Calculated properties

At the r2SCAN meta-GGA level, Sm4IrTl (F-43m, no. 216) (remark: 4f moments left out) shows a net magnetic moment of 0.00 μB/atom.

At the r2SCAN+D3(BJ)+SOC level, BaMnSi (P4/nmm, no. 129) shows a net magnetic moment of 1.22 μB/atom.